When hexagonal niobium sulfide (Nb2S3) [P-6m2, #187] is calculated with DFT-r2SCAN, the shear modulus μ is 28 GPa and the elastic modulus (E) is 70 GPa.
When trigonal cesium potassium sodium antimonide (CsKNaSb) [P-3m1, #164] is calculated with r2SCAN + spin-orbit coupling, the VB spin splitting is 0.00 meV, the coefficient α of the SOC-induced valence-band spin splitting is 0.00 eV Å, the spin splitting of the conduction band is 0.00 meV and the conduction-band spin-splitting coefficient α is 0.00 eV Å.
We ran r2SCAN with HSE06 band edges on nitrogen on the silicon site in cubic dimagnesium silicide (Mg2Si) [Fm-3m, #225] (in the growth that favours it most) and found that its energy of formation for net charge +1 with the electron chemical potential at the VBM is 2.30 eV and its energy of formation for net charge 0 with the electron chemical potential at the VBM is 2.75 eV.
We ran r2SCAN with HSE06 band edges on Pb on Bi's site in AgBiS2 [R-3m] (in the growth that favours it most) and found that its defect formation energy with EF halfway between the VBM and CBM is -0.05 eV.